DFT results

Crystal; Space group; Method; Result
sillenite Bi12GeO20; -; vdW-DF-cx; unit-cell volume (66 atoms) 1034 Å³
B1 FeO; -; PBE+D3; "cell volume 76.56 Å³; number of formula units Z 4; volume per atom 9.570 Å³"
Ca2Co4Al9Si5; P-3m1; r²SCAN; "volume of the conventional unit cell 336.2 Å³; number of formula units Z 1"
BaNbO2N; P3_1; r²SCAN; "unit cell volume (Z = 3) 213.3 Å³; volume per atom 14.22 Å³"
Cs2Na2Se; R-3m; PBEsol; "volume of the unit cell (hexagonal axes, 15 atoms) 707.2 Å³; volume per atom 47.15 Å³"
CaS2; Immm; HISS; unit cell volume (6 atoms) 140.4 Å³
In; Pm-3m; PET-OMat-S (machine-learned potential); "unit-cell volume (1 atom) 30.33 Å³; volume per atom 30.33 Å³"
ordered Si0.5Sn0.5; Iba2; r²SCAN; "volume of the conventional unit cell 395.0 Å³; number of atoms in the cell 16"
Ti2Ni2Ga; P4/mbm; MACE-MPA-0 (machine-learned potential); volume of the unit cell (Z = 2) 138.9 Å³
AuNiSb2; P-3m1; AM05; "volume of the conventional unit cell 79.31 Å³; number of formula units Z 1; volume per atom 19.83 Å³"
Hf3AlP; Cmcm; r²SCAN; conventional cell volume (20 atoms) 394.4 Å³
SrMgSi; Pnma; N12; unit cell volume (Z = 4) 281.4 Å³